First-principles data

- Ba₃ErMn₂O₉ in P6₃/mmc: r2SCAN meta-GGA (remark: 4f moments left out) net magnetic moment 5.00 μB/formula unit
- alpha-CeS₂: r2SCAN meta-GGA total magnetic moment 1.00 μB/formula unit
- BaRh₂Ge₂ in I4/mmm: DFT (PBE) net magnetic moment 0.00 μB per formula unit
- NaAlH₄ in P3₁21: DFT (PBE) magnetic moment per formula unit 0.00 μB
- LiScTiO₄ in I-4m2: r2SCAN meta-GGA total magnetic moment 0.00 μB per formula unit
- D023 HfAl₃: r2SCAN meta-GGA net moment 0.00 μB/formula unit
- Sr3Ca9N8 in R-3: r2SCAN+U magnetic moment per formula unit 0.00 μB
- Mg₃MnO₄ in Cmmm: PBEsol+SOC total magnetic moment 0.00 μB per formula unit
- Cu₄MnTe₄ in P-3m1: r2SCAN meta-GGA (remark: the magnetic order is undecided) total spin moment 0.00 μB per formula unit
- NiCuAuSe in P2₁/m: r2SCAN+rVV10 total magnetic moment per formula unit 0.00 μB
- Na₃LiFe₄O₈ in P1: r2SCAN meta-GGA magnetic moment 0.00 μB per formula unit
- CrMoS₄ in P-6m2: r2SCAN+rVV10 total spin moment per formula unit 0.00 μB
- RbFeGaF6 in P312: PBEsol+SOC (remark: another spin order may be lower) total spin moment per formula unit 4.00 μB
- NASICON-type Na₄Fe₂(PO₄)₃: r2SCAN+U total magnetic moment per formula unit 0.00 μB
- Y₂Ni₄RuGa₃ in P-4m2: r2SCAN meta-GGA net magnetic moment 0.01 μB/formula unit
- Li₂MnSnO₄ in I-4m2: r2SCAN meta-GGA net magnetic moment per f.u. 0.00 μ_B